Calculated properties

YScO2Se (P3m1, No. 156)
functional: r²SCAN
magnetic moment per formula unit: 0.00 μB